Computed values

## monoclinic Bi1 Na3 O4 [P2/c]
r2SCAN results
smallest interatomic separation: 2.058 Å